First-principles data

AgVF7 (space group P21/m) by r2SCAN+U → net moment 0.14 μB per formula unit
Co4IrPtNi2Al8 (space group Fmm2) by r2SCAN (remark: another spin order may be lower) → net magnetic moment 3.71 μB per formula unit